AlB2-type YB2 [P6/mmm] / PW91 / volume of the unit cell (Z = 1): 36.36 Å³ / volume per atom: 12.12 Å³
Ni<sub>12</sub>GaTe<sub>20</sub>Br<sub>3</sub> [#164] / r2SCAN+rVV10 / unit cell volume (72 atoms): 1728 Å³
Zr2Au [I4/mmm] / PET-OMAD-S (machine-learned potential) / conventional cell volume (Z = 2): 122.8 Å³
Ta5NbN6 [P-6] / SevenNet-0 (machine-learned potential) / volume of the unit cell (12 atoms): 139.2 Å³
GaHBr [#71] / DFT (r2SCAN) / unit cell volume: 335.2 Å³ / number of atoms in the cell: 12
CsRbAgInF<sub>6</sub> [#216] / DFT (PBEsol) / volume of the unit cell (Z = 4): 718.3 Å³ / volume per atom: 17.96 Å³
SbCl3 [Pnma] / r2SCAN+rVV10 / unit cell volume (Z = 4): 451.7 Å³
GaAlBr<sub>2</sub>Cl<sub>2</sub> [#42] / r2SCAN+D4 / conventional cell volume: 731.0 Å³ / number of atoms in the cell: 24
Ga<sub>5</sub>AlAs<sub>6</sub> [#156] / SevenNet-l3i5 (machine-learned potential) / unit cell volume: 285.2 Å³ / number of formula units Z: 1
Li3Tl3ZnBr8 [R-3m] / r2SCAN+rVV10 / unit cell volume (hexagonal axes, 45 atoms): 1250 Å³
CuRu<sub>3</sub> [#221] / DFT (PBEsol) / cell volume V (Z = 1): 52.04 Å³ / volume per atom: 13.01 Å³
LiSc<sub>2</sub>F<sub>7</sub> [#127] / DFT (r2SCAN) / volume of the unit cell: 267.4 Å³ / number of formula units Z: 2 / volume per atom: 13.37 Å³
MgBi<sub>2</sub> [#139] / r2SCAN+rVV10 / unit-cell volume (Z = 2): 171.5 Å³
HfZr<sub>2</sub>O<sub>3</sub> [#189] / DFT (r2SCAN) / cell volume V: 76.62 Å³ / number of formula units Z: 1
W3Ge [P4/mmm] / optPBE-vdW / volume of the conventional unit cell: 63.69 Å³ / number of atoms in the cell: 4 / volume per atom: 15.92 Å³
GaN [#194] / DFT (PBEsol) / cell volume (4 atoms): 38.53 Å³ / volume per atom: 9.633 Å³
BaVN<sub>3</sub> [#63] / HSE12s / unit cell volume: 305.4 Å³ / number of formula units Z: 4
Fe<sub>3</sub>PtPd<sub>2</sub> [#65] / MACE-MPA-0 (machine-learned potential) / volume of the conventional unit cell (Z = 2): 168.6 Å³
CdZn4Se4Te [Cm] / DFT (PBEsol) / unit cell volume: 489.8 Å³ / number of formula units Z: 2
In<sub>2</sub>GaAsP<sub>2</sub> [#9] / PET-OMAD-S (machine-learned potential) / conventional cell volume: 584.6 Å³ / number of atoms in the cell: 24 / volume per atom: 24.36 Å³
Al<sub>5</sub>GaSb<sub>6</sub> [#8] / DFT (PBE) / cell volume (Z = 2): 725.1 Å³ / volume per atom: 30.21 Å³
Nb<sub>3</sub>W<sub>2</sub>SiB<sub>2</sub> [#42] / DFT (r2SCAN) / cell volume V (Z = 8): 863.4 Å³ / volume per atom: 13.49 Å³
Ba2AcSbO6 [R-3] / DFT (r2SCAN) / unit-cell volume (hexagonal axes, Z = 3): 503.4 Å³
Bi<sub>2</sub>SbTe<sub>3</sub> [#156] / PBE+D3(BJ) / unit cell volume: 393.8 Å³ / number of formula units Z: 2 / volume per atom: 32.82 Å³